With PBEsol, we obtain for CoCu4 in P42/m a conventional cell volume (20 atoms) of 223.1 Å³ and a volume per atom of 11.16 Å³.
With r²SCAN, we obtain for TaPd7Pt4 in P-1 a conventional cell volume (Z = 1) of 181.9 Å³ and a volume per atom of 15.16 Å³.
With r²SCAN, we obtain for GaBP2 in #115 a conventional cell volume (Z = 1) of 62.60 Å³ and a volume per atom of 15.65 Å³.
With HSE06, we obtain for Sr2HgAsSb in #36 a conventional cell volume of 625.9 Å³ and a number of atoms in the cell of 20.
With r²SCAN, we obtain for Na3Mg2NbO6 in #12 a conventional cell volume of 260.6 Å³, a number of formula units Z of 2 and a volume per atom of 10.86 Å³.
With r²SCAN, we obtain for Ti2MoSn in #63 a conventional cell volume of 274.1 Å³, a number of formula units Z of 4 and a volume per atom of 17.13 Å³.
With r²SCAN, we obtain for Nb3Ni6Al2 in #229 a conventional cell volume of 570.7 Å³ and a number of formula units Z of 4.
Calculations on Nb4Cu in #69 with r2SCAN+rVV10 yield a conventional cell volume of 333.1 Å³ and a number of atoms in the cell of 20.